Task: estimate the revTPSS result for cubic Ba2H6Os (space group Fm-3m, no. 225).
Answer: unit cell volume 510.8 Å³ and number of atoms in the cell 36

Q: What does PBE+U give for monoclinic FLi4O4V (space group Cc, no. 9)?
A: The unit cell volume is 460.4 Å³ and the number of formula units Z is 4.